Task: estimate the r2SCAN meta-GGA result for KHgTl (P6_3/mmc).
Answer: unit cell volume (6 atoms) 193.9 Å³ and volume per atom 32.32 Å³

Task: estimate the r2SCAN meta-GGA result for HfV4O12 (Pbcn).
Answer: unit cell volume 1266 Å³, number of formula units Z 4 and volume per atom 18.62 Å³

Task: estimate the DFT (PBEsol) result for GeSi2O6 (C222).
Answer: unit cell volume (18 atoms) 262.9 Å³ and volume per atom 14.60 Å³

Q: What does r2SCAN meta-GGA give for beryllium telluride (F-43m)?
A: The unit cell volume (Z = 4) is 181.1 Å³ and the volume per atom is 22.64 Å³.

Q: What does r2SCAN meta-GGA give for YbZn2As2 (P-3m1)?
A: The unit cell volume (5 atoms) is 101.9 Å³.

Task: estimate the PET-OMAD-S (machine-learned potential) result for HfZrCN (Cm).
Answer: unit cell volume 288.6 Å³ and number of formula units Z 6

Task: estimate the PET-MAD-S 1.6 (machine-learned potential) result for ordered RbHgTe0.5Se0.5 (C2/m).
Answer: unit cell volume (24 atoms) 1041 Å³

Q: What does PBE+D3 give for tellurium (C2)?
A: The unit cell volume (6 atoms) is 202.3 Å³.

Q: What does HSE06 hybrid DFT give for K3MgCuBiO6 (C2)?
A: The unit cell volume (Z = 2) is 327.1 Å³.

Task: estimate the MACE-MPA-0 (machine-learned potential) result for CaCuGeH (P4/nmm).
Answer: unit cell volume (Z = 2) 127.9 Å³ and volume per atom 15.99 Å³

Task: estimate the r2SCAN meta-GGA result for face-centered cubic palladium.
Answer: unit cell volume 59.91 Å³ and number of atoms in the cell 4

Task: estimate the r2SCAN meta-GGA result for ScCo2Mg (Cmcm) (remark: doubtful: the cells may be in different spin or electronic states, so their differences needn't come from the stated change).
Answer: unit cell volume 225.2 Å³, number of formula units Z 4 and volume per atom 14.07 Å³

Task: estimate the DFT (PBE) result for SrGa3Si (I4mm).
Answer: unit cell volume (10 atoms) 213.6 Å³ and volume per atom 21.36 Å³

Task: estimate the PET-OMat-S (machine-learned potential) result for Cs5CoSeO2 (P4/mmm).
Answer: unit cell volume 341.8 Å³, number of atoms in the cell 9 and volume per atom 37.97 Å³

Task: estimate the PET-OMat-S (machine-learned potential) result for Hf2ZrN (Immm).
Answer: unit cell volume (8 atoms) 141.3 Å³

Q: What does r2SCAN meta-GGA give for Mn3N2 (R-3c)?
A: The unit cell volume (hexagonal axes, 30 atoms) is 322.2 Å³ and the volume per atom is 10.74 Å³.